Computed values

When orthorhombic CdIn$_2$GeN$_4$ (space group No. 31) is calculated with DFT-r2SCAN, the unit-cell volume (Z = 2) is 229.6 Å³ and the volume per atom is 14.35 Å³.
When Ba3SrCu2O6 (space group C2) is calculated with MACE-MPA-0 (machine-learned potential), the unit-cell volume is 406.0 Å³, the number of formula units Z is 2 and the volume per atom is 16.92 Å³.
When sillimanite-type LiZn(SO$_4$)F is calculated with DFT-r2SCAN, the unit-cell volume is 346.2 Å³ and the number of atoms in the cell is 32.
When trigonal AuCu$_5$Sn$_6$ (space group No. 164) is calculated with PET-OMat-S (machine-learned potential), the unit-cell volume (Z = 1) is 241.3 Å³ and the volume per atom is 20.11 Å³.
When orthorhombic Mg$_9$Sm$_{11}$Fe$_4$ (space group No. 65) is calculated with DFT-PBE, the unit-cell volume (Z = 2) is 1232 Å³ and the volume per atom is 25.67 Å³.
When monoclinic CuGa$_3$O$_6$ (space group No. 8) is calculated with DFT-r2SCAN, the unit-cell volume (Z = 2) is 208.6 Å³.
We ran PET-MAD-S 1.6 (machine-learned potential) on trigonal InB$_2$P$_2$Sb (space group No. 156) and found that its unit-cell volume is 108.7 Å³, its number of atoms in the cell is 6 and its volume per atom is 18.12 Å³.
We ran r2SCANh on Lu2WO6 (space group P42/mnm) and found that its unit-cell volume is 231.8 Å³, its number of atoms in the cell is 18 and its volume per atom is 12.88 Å³.
We ran DFT-PBEsol on rhombohedral AgFeMn$_2$O$_6$ (space group No. 146) and found that its unit-cell volume (hexagonal axes) is 304.4 Å³ and its number of atoms in the cell is 30.
We ran r2SCAN+rVV10 on orthorhombic RuCo$_5$ (space group No. 65) and found that its unit-cell volume (Z = 2) is 136.9 Å³ and its volume per atom is 11.41 Å³.
We ran DFT (LDA) on tetragonal PdNiGe (space group No. 129) and found that its unit-cell volume is 77.74 Å³ and its number of atoms in the cell is 6.
When TiW2Mn (space group F-43m) is calculated with MACE-MPA-0 (machine-learned potential), the unit-cell volume (16 atoms) is 239.6 Å³ and the volume per atom is 14.98 Å³.
We ran DFT-PBE on monoclinic TaVO$_5$ (space group No. 11) and found that its unit-cell volume (Z = 2) is 185.7 Å³ and its volume per atom is 13.27 Å³.
When monoclinic Co$_2$Pd$_2$Ni$_5$ (space group No. 12) is calculated with DFT-r2SCAN, the unit-cell volume (Z = 2) is 209.6 Å³.
We ran DFT-r2SCAN on CaCu5-type GdFe$_5$ (space group No. 191) and found that its unit-cell volume (6 atoms) is 90.78 Å³.
When KPb2OsO6 (space group P21/c) is calculated with DFT-r2SCAN, the unit-cell volume is 310.2 Å³ and the number of atoms in the cell is 20.
When rhombohedral Al$_2$Si$_5$C$_5$N$_2$ (space group No. 160) is calculated with DFT-r2SCAN, the unit-cell volume (hexagonal axes, 42 atoms) is 436.0 Å³.
When monoclinic Ba$_2$N$_2$Te (space group No. 12) is calculated with HISS, the unit-cell volume (Z = 2) is 276.1 Å³.
We ran r2SCAN+D3(BJ)-ATM on tetragonal Ti$_2$NbCN$_2$ (space group No. 139) and found that its unit-cell volume (Z = 2) is 120.9 Å³.
When rhombohedral TiNbC$_2$ (space group No. 160) is calculated with SevenNet-0 (machine-learned potential), the unit-cell volume (hexagonal axes) is 131.5 Å³ and the number of atoms in the cell is 12.
We ran DFT-PBEsol on triclinic Sr$_4$Ca$_6$PdIr$_3$ (space group No. 1) and found that its unit-cell volume (Z = 1) is 404.3 Å³.
When cubic ZrIrCoAl (space group No. 216) is calculated with DFT (LDA), the unit-cell volume (16 atoms) is 231.1 Å³.
When MgYAu2Zn2 (space group P-3m1) is calculated with DFT-r2SCAN, the unit-cell volume (6 atoms) is 113.4 Å³ and the volume per atom is 18.90 Å³.
We ran DFT-PBEsol on cubic Ni$_3$Bi (space group No. 221) and found that its unit-cell volume is 53.65 Å³ and its number of atoms in the cell is 4.
We ran MACE-MPA-0 (machine-learned potential) on NdNiO3 (space group Pm-3m) and found that its unit-cell volume is 56.62 Å³ and its number of formula units Z is 1.
We ran vdW-DF2 on tetragonal Ti$_4$IrRh (space group No. 123) and found that its unit-cell volume is 97.92 Å³, its number of atoms in the cell is 6 and its volume per atom is 16.32 Å³.
We ran MACE-MPA-0 (machine-learned potential) on monoclinic LaCu$_2$BiS$_4$ (space group No. 10) and found that its unit-cell volume (8 atoms) is 172.2 Å³ and its volume per atom is 21.52 Å³.
When trigonal InGaTe (space group No. 156) is calculated with rev-vdW-DF2, the unit-cell volume (3 atoms) is 85.35 Å³ and the volume per atom is 28.45 Å³.
When tetragonal CuAl$_2$Se$_4$ (space group No. 111) is calculated with DFT-r2SCAN, the unit-cell volume (Z = 1) is 163.7 Å³.
We ran DFT-r2SCAN on Rb4Cd2CS2 (space group P4/mmm) and found that its unit-cell volume (Z = 1) is 269.7 Å³ and its volume per atom is 29.97 Å³.
We ran DFT-r2SCAN on fergusonite YbNbO$_4$ and found that its unit-cell volume (Z = 4) is 285.6 Å³.
We ran Stillinger-Weber (force field) on rhombohedral Cd$_5$SSe$_2$Te$_2$ (space group No. 160) and found that its unit-cell volume (hexagonal axes) is 884.1 Å³, its number of formula units Z is 3 and its volume per atom is 29.47 Å³.